Within r2SCAN with HSE06 band edges, ScRh on InAs(001) (remark: this method failed its lab check) is found to have a φBn of -0.58 eV and a φBp of 0.83 eV.